{"formula": "Zn2SeTe", "sg": "P-4m2", "xc": "PBEsol", "wavenumber of the lowest-lying optical phonon at the Brillouin zone centre (negative if imaginary) [cm⁻¹]": 56.75, "lattice thermal conductivity at 300 K, averaged over x, y and z [W m-1 K-1]": 12.55, "κ_L (⊥ c, 300 K) [W m-1 K-1]": 12.90, "κ_l,avg (300 K, no isotope scattering) [W m-1 K-1]": 13.02}
{"formula": "hcp Cd", "case": "at a pressure of 1 GPa", "xc": "PBEsol", "wavenumber of the lowest-lying optical phonon at the Brillouin zone centre (negative if imaginary) [cm⁻¹]": 39.09}